compound & space group & functional & average electron effective mass (G0W0) [m0] \\
\hline
K₂BC₃F & Pmm2, no. 25 & G0W0@r2SCAN, with spin-orbit coupling where it matters, averaged at 300 K, over all directions & 0.42 \\